Computed values

scheelite-type BaMoO4 (I41/a) was studied in derived from our DFT code (r²SCAN) and from the RPA on formation and cohesion (on r²SCAN's orbitals), where its RPA formation energy minus that of the density functional equals 0.111 eV/atom.

Within derived from VASP (r²SCAN) and from the RPA on formation and cohesion (on r²SCAN's orbitals), F6 Pd1 Sn1 (R-3, #148) is found to have a RPA formation energy minus that of the density functional of 0.12 eV/atom.